Computed values

Tl2U3NpO12 (space group No. 166) | DFT (r2SCAN) | energy above the convex hull: 72 meV atom⁻¹ | E_coh: 6.17 eV per atom | mass density: 7.14 g cm⁻³ | formation energy per atom including spin-orbit coupling: -2.927 eV per atom
Ba2Pt4Ga3Bi (space group P-4m2) | DFT (r2SCAN) | Bi quadrupolar coupling constant CQ (absolute value): 282 MHz | highest pure quadrupole resonance frequency of bismuth: 47.0 MHz
LaCoAsO6 (space group C2) | r²SCAN+U | occupation n_4s per As atom: 0.6 | barycentre of the filled part of the As 4s band referenced to the valence band edge Ev: -8.97 eV | occupation n_4p per As atom: 1.1 | barycentre of the filled part of the As 4p band referenced to the valence band edge Ev: -5.30 eV | occupation n_2p per O atom: 4.8 | barycentre of the filled part of the O 2p band referenced to the valence band edge Ev: -2.65 eV
perovskite KMgF3 (space group Pm-3m), +1.12% shear strain between [001] and [110] | DFT (r2SCAN) (remark: without LO-TO splitting) | top zone-centre optical mode: 486 cm^-1; vs expt.: unstrained KMgF3 (cubic perovskite, Pm-3m): highest zone-centre phonon 498 cm⁻¹ (highest of three infrared-active f1u modes, infrared absorption)
Sc6Si2AsSe3 (space group C2/m) | DFT (r2SCAN) | plasma energy ħω_p: 3.19 eV | √⟨v_F²⟩: 6.27 ×10⁵ m/s | resistivity–mean free path product (ρλ): 31.2 ×10⁻¹⁶ Ω m² | minimum unscreened plasma frequency: 2.83 eV | largest intraband plasma frequency: 3.46 eV | best-axis ρλ: 27.0 ×10⁻¹⁶ Ω m²
MgNb2Ru3 (space group No. 123) | HISS (remark: without LO-TO splitting) | top zone-centre optical mode: 357 cm^-1
inverse spinel CoFe2O4 (space group No. 74) | r²SCAN+U | calculated smallest direct band-gap energy Eg,dir: 1.54 eV
4H-BaMnO3 | r²SCAN+SOC | MCA constant: -0.17 MJ/m³ | magnetocrystalline anisotropy energy: -0.066 meV per magnetic atom
Pt3GeSe4Te4 (space group No. 8) | rVV10 | density of states within about 0.4 eV of the Fermi energy: 0.357 states/eV per atom | polycrystalline shear modulus in the Voigt-Reuss-Hill approximation: 25.82 GPa | Hill-averaged Young's modulus: 66.12 GPa | highest Γ-point phonon frequency of the simulation cell: 180.3 cm^-1 | VRH Poisson's ratio: 0.281 | polycrystalline P-wave velocity: 3.190 km/s
Hg3GaI (space group P1) | r²SCAN+rVV10 | volume per atom: 28 Å3/atom
NdPS4 (space group No. 142) | DFT (r2SCAN) (remark: 4f levels left out) | energy above the convex hull: 0.0 meV atom⁻¹ | mass density: 3.45 g cm⁻³
SrRh2Ga2 (space group Fddd) | HSE06+SOC | Seebeck tensor component Saa at 300 K without doping: -32 μV K⁻¹ | Seebeck tensor component Saa at 600 K without doping: 87 μV K⁻¹ | Seebeck tensor component Saa at 900 K without doping: 78 μV K⁻¹ | intrinsic b-axis thermopower at 300 K: -82 μV K⁻¹ | intrinsic b-axis thermopower at 600 K: -41 μV K⁻¹ | intrinsic b-axis thermopower at 900 K: -5 μV K⁻¹
PtSnTe (space group No. 29), n-type carriers | r²SCAN+SOC (remark: The undoped crystal's own electrons and holes change the coefficient by 10 μV/K or more up to 10¹⁹ per cm³ at 300 K, up to 10²⁰ at 600 K and up to 10²⁰ at 900 K, and the second set's often at heavier doping and lower temperature too. Those values, of which some even have their sign reversed, hang on the gap, and on giving electrons and holes the same relaxation time. r2SCAN usually makes a gap too narrow. HSE06 gives these bands a gap of 0.17 eV) | peak thermoelectric power factor per relaxation time at 300 K: 6.7 ×10¹⁰ W/(m K² s) | peak thermoelectric power factor per relaxation time at 600 K: 25 ×10¹⁰ W/(m K² s) | peak thermoelectric power factor per relaxation time at 900 K: 51 ×10¹⁰ W/(m K² s)
Zn2SiO4 (space group I-42d), N on O's site | hybrid DFT (HSE06) | (0/+) level relative to the valence band maximum: 0.57 eV | (0/+) level's depth below the conduction band minimum: 4.17 eV | (−/0) level relative to the valence band maximum: 2.98 eV | (−/0) level's depth below the conduction band minimum: 1.76 eV
Au2Zn8In (space group No. 12) | DFT (r2SCAN) | small-sphere absorption in water over the 400–700 nm range: 7.3 μm²/μm³ | small-sphere absorption in water over the 700–1350 nm range: 2.3 μm²/μm³
Li4CoIrO6 (space group No. 5) | hybrid DFT (HSE06) | largest absolute integrated magnetization in any Ir atomic sphere: 0.90 μ_B | largest absolute integrated magnetization in any O atomic sphere: 0.18 μ_B
beta-Ga2O3, N_O–Ti_Ga complex | hybrid DFT (HSE06) | (+/2+) level relative to the valence band maximum: 1.38 eV | (+/2+) level's depth below the conduction band minimum: 2.80 eV | (0/+) level relative to the valence band maximum: 1.75 eV | (0/+) level's depth below the conduction band minimum: 2.43 eV
Hg7Se6Te (space group No. 160), external pressure of 1.5 GPa | DFT (r2SCAN) | frequency of the lowest Γ-point optical mode (negative values denote imaginary frequencies): 11.39 cm^-1
CuInTeS (space group No. 9) | r²SCAN+rVV10 | specific heat at constant volume at 298 K: 0.278 J/g·K
Fe12As5 (space group No. 155) | DFT (r2SCAN) | modulus of elasticity in shear: 45 GPa | modulus of elasticity: 120 GPa
AgGaNb2S5 (space group No. 6) | r²SCAN+rVV10 | mass density: 5.06 g cm⁻³ | energy above the lowest-energy combination of other phases: 79 meV atom⁻¹ | E_coh: 4.86 eV per atom | electronic density of states at the Fermi level N(EF): 0.07 per eV per atom
Sn2PtTe6 (space group No. 164) | r²SCAN+rVV10 | C33: 28.59 GPa | C44: 8.29 GPa | VRH Poisson's ratio: 0.323
CdZnS2 (space group No. 115), S_Cd | hybrid DFT (HSE06) | (0/+) level relative to the valence band maximum: 0.57 eV | (0/+) level's depth below the conduction band minimum: 1.97 eV | (2−/0) level relative to the valence band maximum: 2.09 eV | (2−/0) level's depth below the conduction band minimum: 0.45 eV
amorphous silicon-nitrogen-oxygen (40 at.% Si, 40 at.% N and 20 at.% O), P_Si | hybrid DFT (HSE06) (remark: this method missed its lab check in oxides; a learned potential made the glass) | 1σ site-to-site variation in the vertical trap level above EV, charge state change 0 to +1: 1.01 eV | 1σ site-to-site variation in the vertical trap level above EV, charge state change 0 to -1: 0.82 eV | 1σ site-to-site variation in the vertical trap level above EV, charge state change -1 to 0: 0.43 eV
Cs2UO4 (space group I4/mmm) | r²SCAN+SOC | intrinsic Seebeck coefficient at 900 K with DOS scattering: 844 μV K⁻¹
Mg3Rh2Ga9 (space group No. 71) | DFT (r2SCAN) | hyperbolic window width: 0.00 eV | absorptive part ε2 of the interband dielectric function averaged from 800 to 2500 nm: 39
CsCaMnCl5 (space group No. 15) | hybrid DFT (HSE06) | calculated smallest direct band-gap energy Eg,dir: 5.71 eV
ThTcAsN (space group No. 129) | DFT (r2SCAN) | ΔEf: -1.2 eV per atom
Li5PuO5 (space group No. 12) | DFT (r2SCAN) | energy above the convex hull: 17 meV atom⁻¹ | E_coh: 4.71 eV per atom | mass density: 4.97 g cm⁻³ | formation energy per atom including spin-orbit coupling: -2.438 eV per atom
SmAlH6 (space group No. 166) | G0W0@r²SCAN (remark: 4f levels left out) | calculated smallest direct gap from G₀W₀, neglecting the electron–hole interaction: 4.57 eV
Mg2ZnCdSSe3 (space group No. 8) | DFT (r2SCAN) | mean bond length at the S site for 4-fold coordination: 2.467 Å
HfPd6Ga (space group No. 123) | DFT (r2SCAN) | DOS at the Fermi level: 0.31 per eV per atom